Computed values

| Formula | Space group | Case | Functional | Remark | Result | experimental value |
|---|---|---|---|---|---|---|
| lithium silver titanium sulfide Li$_2$Ag$_2$TiS$_4$ | I-42m | - | r2SCAN | - | nearest neighbours (Ti–S) 2.29 Å; nearest neighbours (Li–S) 2.49 Å; nearest neighbours (Ag–S) 2.54 Å | - |
| anatase-type ZrO$_2$ | I4$_1$/amd | (110)-oriented surface, thickness t = 4.2 Å | LDA | - | surface electron affinity 2.98 eV | ZrO2 (phase not stated): surface electron affinity = 2.5 eV |
| NaScB$_4$H$_{16}$ | Cmcm | - | r2SCAN | - | energy above hull 0.0 meV/atom; cohesive energy 3.36 eV/atom; density 0.99 g/cm³ | - |
| 3C-SiC | F-43m | interstitial H | the study of a defect (r2SCAN, against HSE06's band edges) | - | defect's formation energy in mid-gap, under the growth that favours it 2.40 eV | - |
| I-42d CuInS2(110) on F-43m ZnSe(110) | - | - | HSE06 | - | valence offset (film less substrate) 0.42 eV | - |
| intermetallic Y$_3$PdAl$_3$Sn$_2$ | P-62m | - | r2SCAN | - | colour CIELAB (L*) 75; colour CIELAB (a*) 1; colour CIELAB (b*) -3; colour CIELAB (C*) 3 | - |
| RbCd4P2Sb | R-3m | - | r2SCAN | - | density 5.417 g/cm³; mean distance to the nearest neighbour 2.752 Å; lattice constant a 4.479 Å; lattice constant c 38.04 Å; mean distance from the Sb site to its 6 nearest neighbours 2.918 Å | - |
| Pd5Zn | P-62m | (10-10) surface, 4.1 Å film | LDA | doubtful: it includes the strain energy of another functional's geometry | surface energy 2.33 J/m2 | - |
| silver zinc gallium sulfide AgZn$_3$GaS$_5$ | P1 | conduction-band electrons | HSE06 with spin–orbit coupling | - | Seebeck coefficient at 300 K (doping 1e+18 per cm³) -291 μV/K; Seebeck coefficient at 300 K (doping 1e+19 per cm³) -119 μV/K; Seebeck coefficient at 300 K (doping 1e+20 per cm³) -31 μV/K | - |
| Hg(OH)F | P212121 | (100) surface, ending in half a plane of Hg over H | r2SCAN | - | tensile surface stress averaged over directions 0.1 N/m | - |
| barium indium bismuth oxide Ba$_2$InBiO | P2$_1$/m | 300 K | r2SCAN+rVV10 | - | lattice thermal conductivity 1.9 W/(m K); isotopically pure lattice thermal conductivity 1.9 W/(m K); lattice thermal conductivity in 100 nm grains 1.3 W/(m K); lattice thermal diffusivity 1.6 mm²/s; isochoric heat capacity 1.20 MJ/(m³ K); heat capacity weighted anharmonic linewidth percent of frequency 1.7 | - |
| Eu4LuSn3S12 | Pmc21 | - | r2SCAN | - | formation energy -1.56 eV/atom | - |
| barium zinc molybdenum oxide Ba$_2$ZnMoO$_6$ | Fm-3m | 300 K | r2SCAN | - | frequency below which heat is carried (50%) 83 cm-1; frequency below which heat is carried (90%) 258 cm-1 | - |
| LiTaO3 | R3m | - | r2SCAN | - | calculated non-polar reference's band gap 2.86 eV | - |
| intermetallic Ca$_6$Cu$_{23}$ | Fm-3m | - | r2SCAN | - | formation energy -0.07 eV/atom | - |
| InAlO2 | Cm | - | B1WC | - | calculated smallest direct gap 1.840 eV | - |